DFT results

compound; symmetry; theory; remark; result
monoclinic Be2Sn2AsP3; C2; DFT-r2SCAN; signs depend on the cell's orientation; "r63 Pockels coefficient -0.33 pm/V; r22 Pockels coefficient 0.07 pm/V"
tetragonal MnFe7; I4/mmm; DFT-r2SCAN; doubtful; "Hill shear modulus 73.16 GPa; Hill-averaged Young's modulus 190.1 GPa; elastic tensor component C11 276.5 GPa; elastic tensor component C12 55.73 GPa; elastic tensor component C13 135.7 GPa; elastic tensor component C33 213.4 GPa"